cubic SrCa3Mg (Pm-3m, cubic) by r²SCAN (remark: metallic, and in good metals electrons carry most of the heat) → bulk over shear modulus 3.05, longitudinal sound speed 3.70 km/s, transverse sound speed 1.77 km/s, mean sound speed 1.99 km/s, Debye temperature 171 K, minimum lattice thermal conductivity 0.34 W/(m K)
BaRhZnIn (R3m) by r²SCAN (remark: metallic, and in good metals electrons carry most of the heat) → bulk over shear modulus 3.47, longitudinal sound speed 3.28 km/s, transverse sound speed 1.50 km/s, mean sound speed 1.69 km/s, Debye temperature 169 K, minimum lattice thermal conductivity 0.40 W/(m K)
PdCu4Au (F-43m) by r²SCAN (remark: metallic, and in good metals electrons carry most of the heat) → bulk over shear modulus 3.17, longitudinal sound speed 4.41 km/s, transverse sound speed 2.08 km/s, mean sound speed 2.34 km/s, Debye temperature 296 K, minimum lattice thermal conductivity 0.86 W/(m K)
hexagonal rubidium antimonide (P63/mmc, hexagonal) by r2SCAN+rVV10 → bulk over shear modulus 2.01, longitudinal sound speed 2.47 km/s, transverse sound speed 1.35 km/s, mean sound speed 1.51 km/s, Debye temperature 123 K, minimum lattice thermal conductivity 0.22 W/(m K)
tetragonal Ca2Ni3IrGa4 (P-4m2, tetragonal) by r²SCAN (remark: metallic, and in good metals electrons carry most of the heat) → bulk over shear modulus 3.21, longitudinal sound speed 4.54 km/s, transverse sound speed 2.13 km/s, mean sound speed 2.40 km/s, Debye temperature 279 K, minimum lattice thermal conductivity 0.75 W/(m K)
Mg4Pt7Ga6 (Im-3m) by r²SCAN (remark: metallic, and in good metals electrons carry most of the heat) → bulk over shear modulus 2.92, longitudinal sound speed 4.27 km/s, transverse sound speed 2.07 km/s, mean sound speed 2.33 km/s, Debye temperature 274 K, minimum lattice thermal conductivity 0.73 W/(m K)
tetragonal HfPtAu (I4mm, tetragonal) by r²SCAN (remark: metallic, and in good metals electrons carry most of the heat) → bulk over shear modulus 2.63, longitudinal sound speed 4.02 km/s, transverse sound speed 2.02 km/s, mean sound speed 2.26 km/s, Debye temperature 259 K, minimum lattice thermal conductivity 0.66 W/(m K)
MoCr2Si6 (C222) by r²SCAN → bulk over shear modulus 1.28, longitudinal sound speed 8.88 km/s, transverse sound speed 5.49 km/s, mean sound speed 6.06 km/s, Debye temperature 783 K, minimum lattice thermal conductivity 2.1 W/(m K)